Calculated properties

Formula & Space group & lab value & Functional & Result \\
\hline
LaRuRhGa$_{2}$ & I$\bar{4}$m2 & - & r2SCAN & plasma energy 2.5 eV; root mean square Fermi speed 0.34 ×10⁶ m/s; states of both spins at Fermi level 0.38 per eV per atom; electron phonon coupling lambda 0.33; transport electron phonon coupling 0.32; phonon energy below which half of the transport coupling lies 10 meV \\
Co4Ni & I4/m & - & PBEsol & plasma energy (carriers by spin, majority) 5.2 eV; states at Fermi level (carriers by spin, majority) 0.15 per eV per atom; electron phonon coupling lambda (carriers by spin, majority) 0.063; transport electron phonon coupling (carriers by spin, majority) 0.06; plasma energy (carriers by spin, minority) 3.2 eV; states at Fermi level (carriers by spin, minority) 0.95 per eV per atom \\
CaNi$_{3}$AgB & P6/mmm & - & r2SCAN & plasma energy 3.8 eV; root mean square Fermi speed 0.51 ×10⁶ m/s; states of both spins at Fermi level 0.29 per eV per atom; electron phonon coupling lambda 0.16; transport electron phonon coupling 0.16; phonon energy below which half of the transport coupling lies 21 meV \\
CaNi$_{2}$Si$_{2}$ & I4/mmm & - & r2SCAN & plasma energy 5.5 eV; root mean square Fermi speed 0.57 ×10⁶ m/s; states of both spins at Fermi level 0.54 per eV per atom; electron phonon coupling lambda 0.34; transport electron phonon coupling 0.37; phonon energy below which half of the transport coupling lies 18 meV \\
dyscrasite (Ag$_{3}$Sb) & Pmm2 & - & PBEsol + SOC & plasma energy 6.3 eV; root mean square Fermi speed 1.01 ×10⁶ m/s; states of both spins at Fermi level 0.28 per eV per atom; electron phonon coupling lambda 0.62; transport electron phonon coupling 0.64; phonon energy below which half of the transport coupling lies 6.4 meV \\
Ti$_{3}$W & Cmcm & - & PBEsol + SOC & plasma energy (a) 3.6 eV; plasma energy (b) 3.8 eV; plasma energy (c) 3.5 eV \\
Bi-IV & Cmce & Bi (amorphous): electron–phonon coupling constant = 2.46 (tunnelling) & PBEsol + SOC & plasma energy 4.1 eV; root mean square Fermi speed 0.59 ×10⁶ m/s; states of both spins at Fermi level 0.56 per eV per atom; electron phonon coupling lambda 2.27; transport electron phonon coupling 2.25; phonon energy below which half of the transport coupling lies 3.7 meV \\
CaNi$_{2}$Ge$_{2}$ & I4/mmm & - & r2SCAN & plasma energy (a) 5.4 eV; plasma energy (c) 5.3 eV \\
L21 SnPd$_2$Tb & - & - & r2SCAN & plasma energy 4.4 eV; root mean square Fermi speed 0.55 ×10⁶ m/s; states of both spins at Fermi level 0.48 per eV per atom; electron phonon coupling lambda 2.08; transport electron phonon coupling 2.26; phonon energy below which half of the transport coupling lies 3.0 meV \\
BaMg$_{2}$InGa & I4mm & - & r2SCAN & plasma energy (a) 4.2 eV; plasma energy (c) 5.3 eV \\
Zr$_{5}$C$_{3}$As$_{2}$ & R$\bar{3}$m & - & r2SCAN & plasma energy 4.0 eV; root mean square Fermi speed 0.49 ×10⁶ m/s; coupling weighted logarithmic mean phonon energy 28 meV; coupling weighted root mean square phonon energy 37 meV; lambda times mean square phonon energy 700 meV²; phonon energy below which half of lambda lies 25 meV \\
CsGa$_{7}$ & R$\bar{3}$m & - & r2SCAN & plasma energy 2.6 eV; root mean square Fermi speed 0.53 ×10⁶ m/s; states of both spins at Fermi level 0.21 per eV per atom; electron phonon coupling lambda 0.59; transport electron phonon coupling 0.60; phonon energy below which half of the transport coupling lies 8.8 meV \\